MoS2, F migration by the interstitial mechanism, bulk 2H, charge -1 by CCSD(T) embedded in RPA+ (remark: r2SCAN's barrier changed by -0.11 eV from the smaller supercell to the larger, so it may not be converged in the cell's size; The program warned of gap_may_close; this method missed its lab check) => diffusion barrier in the (0 0 1) plane 1.15 eV
zinc blende ZnSe, interstitial K (K$_{\mathrm{i}}$) diffusion, charge state +1 by r²SCAN (remark: this method missed its lab check) => 3D migration barrier 0.70 eV
zinc blende indium phosphide, interstitial Sn (Sn$_{\mathrm{i}}$) diffusion, charge state +2 by r²SCAN => 3D migration barrier 0.94 eV
GaN (P63mc), Ni migration by the interstitial mechanism, wurtzite, charge +2, unpaired electrons: 2 by r²SCAN => migration energy in the (0 0 1) plane 1.50 eV, E$_m$ (3D, upper bound) 1.55 eV
ordered ferroelectric HZO (Pc), interstitial Na (Na$_{\mathrm{i}}$) diffusion, charge state +1 by r²SCAN => migration energy barrier along the [1 0 0] direction 2.11 eV, (0 1 0) in-plane migration barrier (upper bound) 2.39 eV, E$_m$ (3D, upper bound) 2.77 eV
SnO2, Co migration by the interstitial mechanism, rutile, charge +2, unpaired electrons: 3 by CCSD(T) embedded in RPA+ (remark: this method missed its lab check) => diffusion barrier along [0 0 1] 0.26 eV
wolframite nickel tungstate, Ni vacancy migration, ion charge: 2, path: the easiest by HSE06 on a learned potential's paths => migration barrier 1.72 eV
Y2O3 (Ia-3), Ta migration by the interstitial mechanism, bixbyite, charge +2, unpaired electrons: 3 by HSE (remark: If the spin changes on the way, to 1 unpaired electrons, the barrier in r2SCAN could be as low as 2.12 eV; If the spin changes on the way, to 1 unpaired electrons, the barrier in HSE06 could be as low as 2.26 eV) => 3D migration barrier 2.46 eV
polar orthorhombic hafnium oxide, S–vacancy pair moving on the O sublattice, charge state 0 by RPA+ on r2SCAN's orbitals (remark: At the highest saddle the closed shell isn't the lowest electronic state; this method missed its lab check) => diffusion barrier along [1 0 0] 2.94 eV
aragonite-type barium carbonate, Ba vacancy migration, ion charge: 2, path: the easiest by r2SCAN on a learned potential's paths => migration barrier 1.07 eV
Mg$_2$MnO$_8$P$_2$ (P2$_1$/c), Mg vacancy migration, ion charge: 2, path: the easiest by HSE06 on a learned potential's paths => migration barrier 2.13 eV
zinc blende ZnTe (F$\bar{4}$3m), interstitial N (N$_{\mathrm{i}}$) diffusion, charge state -1 by HSE (remark: The final single points moved r2SCAN's barrier by +0.13 eV, so it depends on the k-points, or on which electronic state a run finds) => 3D migration barrier 0.92 eV